r2SCAN shifted to the HSE06 gap run on hexagonal La2O2S [P6_3/mmc, hexagonal] finished: no(589 nm) = 2.21, refractive index n in the crystallographic c direction at λ = 589 nm = 2.24 [measured: La2O2S (hexagonal, P-3m1): refractive index 2.2 (single crystal)]
r2SCAN shifted to the HSE06 gap run on SrZrF6 [R-3m] finished: no(589 nm) = 1.52, refractive index n in the crystallographic c direction at λ = 589 nm = 1.55
r2SCAN shifted to the HSE06 gap run on In2GeS4 [C2/m] finished: RI at 589 nm (14° from the c axis) = 3.33, refractive index nb at 589 nm = 3.59, 589 nm refractive index along an indicatrix axis inclined at 39° to a = 4.06
r2SCAN shifted to the HSE06 gap run on trigonal CsRbTeF6 [P3, trigonal] finished: no(589 nm) = 1.62, refractive index n in the crystallographic c direction at λ = 589 nm = 1.55
r2SCAN+rVV10 shifted to the HSE06 gap run on tetragonal Mg3GeTe4 [I-42m, tetragonal] finished: no(589 nm) = 3.22, refractive index n in the crystallographic c direction at λ = 589 nm = 3.00
r2SCAN shifted to the HSE06 gap run on orthorhombic Ac2IF5 [Immm, orthorhombic] finished: na(589 nm) = 1.77, refractive index nb at 589 nm = 1.71, refractive index n in the crystallographic c direction at λ = 589 nm = 1.81
r2SCAN+rVV10 shifted to the HSE06 gap run on monoclinic Pb(NH3)2F2 [C2/m, monoclinic] finished: refractive index nb at 589 nm = 1.63, 589 nm index of refraction with vibration direction nearly normal to (001) = 1.65, 589 nm refractive index along an indicatrix axis inclined at 4° to a = 1.74
r2SCAN+rVV10 shifted to the HSE06 gap run on monoclinic BiHgO2Cl [P2_1/m, monoclinic] finished: 589 nm refractive index along an indicatrix axis inclined at 41° to a = 2.23, refractive index nb at 589 nm = 2.31, RI at 589 nm (31° from the c axis) = 2.33
r2SCAN shifted to the HSE06 gap run on orthorhombic magnesium cobalt chromium sulfide MgCoCrS4 [Imma, orthorhombic] finished: na(589 nm) = 3.38, refractive index nb at 589 nm = 3.20, refractive index n in the crystallographic c direction at λ = 589 nm = 3.27
r2SCAN+U shifted to the HSE06 gap run on monoclinic CaTiW(PO4)3 [Cc, monoclinic] finished: refractive index nb at 589 nm = 1.85, 589 nm refractive index along an indicatrix axis inclined at 14° to a = 1.89, RI at 589 nm (20° from the c axis) = 1.96
r2SCAN+rVV10 shifted to the HSE06 gap run on Ba4RhAsI2 [P2/m] finished: refractive index nb at 589 nm = 3.26, RI (λ = 589 nm, ⊥ ab plane) = 3.40, na(589 nm) = 4.01
r2SCAN shifted to the HSE06 gap run on La3Ga4AmO12 [Pm] finished: refractive index nb at 589 nm = 1.99, 589 nm refractive index along an indicatrix axis inclined at 8° to a = 2.00, 589 nm index of refraction with vibration direction nearly normal to (001) = 2.02
r2SCAN+rVV10 shifted to the HSE06 gap run on monoclinic thallium mercury telluride Tl2Hg3Te4 [C2/c, monoclinic] finished: RI at 589 nm (27° from the c axis) = 3.89, 589 nm refractive index along an indicatrix axis inclined at 54° to a = 4.95, refractive index nb at 589 nm = 4.97
r2SCAN+rVV10 shifted to the HSE06 gap run on monoclinic BaAg2SiSe2S2 [C2, monoclinic] finished: 589 nm refractive index along an indicatrix axis inclined at 27° to a = 2.52, RI at 589 nm (13° from the c axis) = 2.69, refractive index nb at 589 nm = 2.71
r2SCAN shifted to the HSE06 gap run on YCuSnSeS2 [Cmcm] finished: na(589 nm) = 3.64, refractive index nb at 589 nm = 3.52, refractive index n in the crystallographic c direction at λ = 589 nm = 3.21
r2SCAN shifted to the HSE06 gap run on tetragonal CdTh2N2Se2 [P4_2/nmc, tetragonal] finished: no(589 nm) = 2.94, refractive index n in the crystallographic c direction at λ = 589 nm = 2.87